Calculated properties

Compound & Space group & Case & Theory & Result \\
\hline
cubic RaPo & Fm-3m, cubic & - & r²SCAN & volume 51 Å³ per atom \\
monoclinic GaIn$_{4}$Mg & C2/m, monoclinic & - & r²SCAN & volume 24 Å³ per atom \\
rhombohedral InYTe$_{2}$ & R3m, rhombohedral & - & r2SCAN+rVV10 & mean Bader basin volume (Y) 16.5 Å³; mean Bader basin volume (In) 31.1 Å³; mean Bader basin volume (Te) 43.6 Å³ \\
SrHN & I4mm & (110) surface, 15.9 Å film & r²SCAN & surface energy 0.3 J/m² \\
orthorhombic Rh$_{6}$Ti$_{5}$Hf & Immm, orthorhombic & - & r²SCAN & states at Fermi level with spin-orbit coupling 0.79 per eV per atom; cohesive energy with spin-orbit coupling 5.88 eV/atom \\
monoclinic PbNa$_{4}$Si$_{2}$S$_{6}$ & C2, monoclinic & - & r²SCAN & distance to the next valence band 0.81 eV \\
TiAlB4 & Immm & - & r²SCAN & states at the Fermi level per eV per atom of its element (Ti 3d) 0.69; states at the Fermi level per eV per atom of its element (Al 3p) 0.029; states at the Fermi level per eV per atom of its element (B 2p) 0.097 \\
rhombohedral Ni$_{3}$CoY$_{2}$ & R-3m, rhombohedral & - & r²SCAN & states at the Fermi level per eV per atom of its element (Y 4d) 0.36; states at the Fermi level per eV per atom of its element (Ni 3d) 0.37; states at the Fermi level per eV per atom of its element (Co 3d) 0.71 \\